Computed values

calcium tin sulfide CaSnS3 in R-3 by r2SCAN => m* of holes parallel to the (001) plane 1.2 m0, hole eff. mass (c direction) 2.9 m0
GeTaF7 in P21 by r2SCAN+rVV10 => energy above the hull (EAH) 0.0 meV/atom, E_coh 5.13 eV/atom, calculated density 5.47 g/cm^3, formation energy with SOC -3.063 eV/atom
Cu3Au-type ZrIr3 by r2SCAN => highest phonon energy ħω_max 28 meV
cubic PuAl3 by r2SCAN+SOC => magnetic moment per atom 0.00 Bohr magnetons per atom
cobalt nickel germanide CoNiGe in Pnma by r2SCAN => maximum local magnetic moment 1.47 μ_B, magnetization 0.00 T, spin polarization ratio at the Fermi energy (absolute value) 0.00 %, lowest energy among non-FM spin configurations, referenced to FM -5 meV per magnetic atom
cubic lanthanum nitride (100)/zinc-blende aluminum antimonide (110) interface by r2SCAN+rVV10 with HSE06 band edges => valence band offset ΔEv (positive if lower in the substrate) -0.32 eV, conduction band offset ΔEc (positive if lower in the substrate) -1.23 eV
Ag2BeGeS4 in I-4, point defect Li(Be), in the growth that favours it most by r2SCAN with HSE06 band edges => formation energy ΔEf with the Fermi level at the center of the bandgap 0.05 eV
Ti6Ru7Al16 in Fm-3m, (110) surface, ending in 2 Al over 2 Ti, 2 Al and 4 Ru and, on the other side, ending in Ti2Ru3Al8 over 2 Al by r2SCAN => mean specific surface energy 1.91 J/m², mean tensile surface stress τ (in-plane average) 1.8 N/m